Formula  Symmetry  Case  Theory  Remark  Result  experiment
PdCu₂SiSe₄  I4̄2m  -  r²SCAN  -  bulk elastic modulus 75 GPa  -
Al₂GaP₂Sb  Imm2  -  PET-OMAD-S (machine-learned potential)  -  bulk elastic modulus 70 GPa  -
LiGaSe₂ (LGSe)  P4̄m2  -  SevenNet-l3i5 (machine-learned potential)  -  elastic stiffness coefficient c44 16.40 GPa; ν_VRH 0.312; v_L (polycrystal) 3.728 km s⁻¹; transverse elastic wave velocity in the polycrystal 1.950 km s⁻¹; elastic Debye temperature θ_D 225.7 K  -
SnNi₂Y  Fm3̄m  -  r²SCAN  -  imaginary part of the interband dielectric function at 0.5 eV 48; imaginary part of the interband dielectric function at 0.75 eV 36; imaginary part of the interband dielectric function at 1 eV 26; imaginary part of the interband dielectric function at 1.25 eV 21; imaginary part of the interband dielectric function at 1.5 eV 21; imaginary part of the interband dielectric function at 2 eV 15  -
MnSc2VO6  P1  at 600 K  r²SCAN+U  -  cubic-to-harmonic force ratio in percent at classical thermal displacements 23; Γ_4ph as a percentage of Γ_total for heat-carrying phonons 9; percentage of κ_lat carried by phonon coherences 20  -
ScZr2Nb2Sn2Si  Ima2  -  r²SCAN  -  net magnetization 0.0 μ_B/atom  -
carbon dioxide-V  -  -  HSE  -  theoretical bandgap 9.9 eV  -
IrMg₂H₅  I4mm  -  r²SCAN  -  E_above_hull 0.0 meV/atom; crystal binding energy relative to isolated atoms 3.20 eV per atom; D_calc 5.63 g/cc; formation energy with SOC -0.424 eV per atom  -
Mn₃CrV₂  P4/mmm  -  r²SCAN  -  Cr quadrupolar coupling magnitude 6.65 MHz; highest nuclear quadrupole resonance frequency of chromium 3.32 MHz  -
Al₂Co₄FeW  R3̄m  -  AM05  -  net magnetization 0.9 μ_B/atom  -
Al₄IrGe  I4₁/amd  -  r²SCAN  -  partial DOS of Ir 5d states at E_F per eV and Ir atom 0.18; partial DOS of Al 3p states at E_F per eV and Al atom 0.24; partial DOS of Ge 4s states at E_F per eV and Ge atom 0.028; partial DOS of Ge 4p states at E_F per eV and Ge atom 0.26  -
K2OsO2Cl4  I4/mmm  -  r²SCAN  -  O quadrupolar coupling magnitude 5.75 MHz; highest nuclear quadrupole resonance frequency of oxygen 1.73 MHz; electric field gradient (EFG) V_zz at chlorine nuclei 19.8 ×10²¹ V/m²; (V_xx − V_yy)/V_zz at the Cl site 0.02; Cl quadrupolar coupling magnitude 39.2 MHz; highest nuclear quadrupole resonance frequency of chlorine 19.6 MHz  -
Pu₂NiRb₃O₉  P3̄m1  -  r²SCAN+U  -  Ni spin moment magnitude (with SOC) 1.66 μ_B; net spin moment with SOC 4.79 μB per formula unit  -
Al₅CoIr₄  P4/mmm  -  GGA-PBEsol  -  net magnetization 0.0 μ_B/atom  -
RuTaP  Pnma  -  r²SCAN  -  RMS atomic displacement (P, a axis, 298 K) 0.060 Å; P rms displacement from equilibrium along b, ⟨u_b²⟩^(1/2), at 298 K 0.057 Å; root-mean-square displacement of phosphorus along the c axis at 298 K 0.059 Å  -
cotunnite-type calcium chloride  -  -  HSE06+BSE  -  lowest direct exciton binding energy 0.716 eV; index of refraction n at a wavelength of 589 nm accounting for electron-hole attraction 1.921  CaCl2 (hydrophilite, Pnnm): refractive index = 1.605 (at 589 nm)
beta-La2WO6  P212121  -  r²SCAN  -  B/G 2.77; longitudinal sound velocity v_L 5.10 km s⁻¹; sound velocity v_T (shear mode) 2.52 km s⁻¹; v_m 2.83 km s⁻¹; T_Debye 350 K; minimum phonon thermal conductivity 0.98 W/(m·K)  -
Bi₂Ba₂O₅  P4/mmm  -  r²SCAN  -  electric field gradient (EFG) V_zz at bismuth nuclei -21.3 ×10²¹ V/m²; (V_xx − V_yy)/V_zz at the Bi site 0.00; Bi quadrupolar coupling magnitude 218 MHz; highest nuclear quadrupole resonance frequency of bismuth 36.3 MHz  -
PdV₅  Cmmm  1.5 GPa  MS-PBEl  -  mean atomic volume 13 A^3/atom  -
YTe3  Cmcm  -  r²SCAN+rVV10  -  D_calc 6.53 g/cc; decomposition energy (negative if stable) -21 meV/atom; crystal binding energy relative to isolated atoms 4.05 eV per atom; density of states at the Fermi energy 0.20 per eV per atom  -
Ba4Nb2TeO12  R3m  interstitial H  r²SCAN with HSE06 band edges  -  trap level E_t − E_v (-1/+1) 2.78 eV; trap depth E_c − E_t (-1/+1) 1.66 eV  -
RbHB₂P₂O₉  P2₁/c  absolute temperature 600 K  r²SCAN  -  cubic-to-harmonic force ratio in percent at classical thermal displacements 18; Γ_4ph as a percentage of Γ_total for heat-carrying phonons 30; percentage of κ_lat carried by phonon coherences 73  -
PtNi  Cm  -  r²SCAN  -  shear elastic modulus 83.8 GPa; Poisson's ratio 0.33; D_calc 15.9 g/cc; bulk modulus (K) 217 GPa; A_U 0.88  -
NiAgTe  P4/nmm  -  r²SCAN  -  imaginary part of the interband dielectric function at 3 eV 13; imaginary part of the interband dielectric function at 5 eV 12  -
ordered Hf₀.₅Zr₀.₅Pd₂In  P6̄m2  -  r²SCAN  -  plasma frequency 4.57 eV; RMS Fermi velocity 5.03 ×10⁵ m/s; product of electrical resistivity ρ and carrier mean free path λ 12.6 ×10⁻¹⁶ Ω m²; plasma frequency along the direction where it is lowest 3.99 eV; plasma frequency along the direction where it is highest 4.83 eV; ρλ along the most favorable axis 11.6 ×10⁻¹⁶ Ω m²  -
BaSrFe4O8  P-31m  -  r²SCAN+U  -  largest sphere-integrated spin magnetic moment 3.65 μ_B; splitting between spin-up and spin-down bands averaged over the top 1 eV of filled states 0.014 eV; average spin splitting in the lowest 1 eV of unoccupied states 0.007 eV; relative energy of the lowest-lying non-altermagnetic spin structure (lowest altermagnet taken as zero) 0.1 meV per magnetic atom  -
RuP₃O₉  C2/c  -  r²SCAN and HSE06  has imaginary modes  high-frequency dielectric constant 2.97; index of refraction (n) 1.72; linear birefringence 0.018; normal-incidence reflectance below the band gap 0.070; electronic polarizability α_e 15.3 Å³ per formula unit; highest polar longitudinal optical phonon frequency 1307 cm-1  -
Pu₂NpRb₃Se₆  C2/m  -  r²SCAN+rVV10  -  rubidium 4p occupation number per atom 6.0; occupied Rb 4p band center relative to the valence band maximum -11.52 eV; neptunium 6d occupation number per atom 1.9; neptunium 5f occupation number per atom 4.2; occupied Np 5f band center relative to the valence band maximum -0.41 eV; plutonium 6d occupation number per atom 2.0  -
Al₃CuPt₂Zr₃  P6̄2m  -  r²SCAN  -  electric field gradient (EFG) V_zz at aluminum nuclei -1.03 ×10²¹ V/m²; Al quadrupolar coupling magnitude 3.67 MHz; highest nuclear quadrupole resonance frequency of aluminum 1.10 MHz  -
MnCaK₂Cl₆  R3̄  -  r²SCAN+U+rVV10 shifted to the HSE06 gap  -  threshold energy for direct absorption of 1 per micrometer 5.87 eV; theoretical excess of the optical onset over the energy gap 0.07 eV; threshold energy for direct absorption of 10 per micrometer 6.79 eV; coefficient of direct absorption for 589 nm light 0.00 per μm; photovoltaic efficiency limit of a 0.5 μm film from direct optical transitions 0.0 %  -
Nb₄HfC₅  R3̄m  -  GGA-PBEsol  -  mean density of states in a window of roughly ±0.2 eV centred on E_F 0.281 states/eV per atom  -
PbCaLi₂Br₆  R3  -  LDA  -  m_h* (harmonic average over directions) 1.620 m_0  -